Task: estimate the DFT (r2SCAN) result for HfRh [Pm-3m].
Answer: unit cell volume (2 atoms) 34.44 Å³

Q: What does AM05 give for Pt2Ni3Sn4 [P3m1]?
A: The unit cell volume (9 atoms) is 156.1 Å³ and the volume per atom is 17.35 Å³.

Task: estimate the DFT (LDA) result for PtScAs [F-43m].
Answer: cell volume (12 atoms) 220.6 Å³

Task: estimate the DFT-PBEsol result for BaSr2O3 [C2/m].
Answer: unit-cell volume (24 atoms) 433.7 Å³ and volume per atom 18.07 Å³

Task: estimate the DFT-PBEsol result for InGa6P7 [R3m].
Answer: unit cell volume (hexagonal axes, 42 atoms) 874.9 Å³

Task: estimate the DFT-PBEsol result for YAsO3 [R3m].
Answer: unit cell volume (hexagonal axes) 257.4 Å³, number of atoms in the cell 15 and volume per atom 17.16 Å³

Q: What does rev-vdW-DF2 give for Sn6S [P-31c]?
A: The unit cell volume is 367.7 Å³ and the number of formula units Z is 2.

Task: estimate the SevenNet-0 (machine-learned potential) result for PbRuO3 [Pm-3m].
Answer: cell volume V 64.08 Å³ and number of atoms in the cell 5

Q: What does GFN1-xTB (tight binding) give for Al3InPAs3 [Pmm2]?
A: The conventional cell volume is 182.5 Å³ and the number of atoms in the cell is 8.

Q: What does DFT-PBEsol give for Sc3YTe8 [C2]?
A: The conventional cell volume is 642.9 Å³ and the number of formula units Z is 2.

Q: What does r2SCAN+rVV10 give for HfCs2IBr5 [I4mm]?
A: The volume of the unit cell is 654.1 Å³ and the number of atoms in the cell is 18.

Task: estimate the DFT-PBEsol result for Ti2ZrPb3O9 [P4mm].
Answer: cell volume 196.8 Å³, number of atoms in the cell 15 and volume per atom 13.12 Å³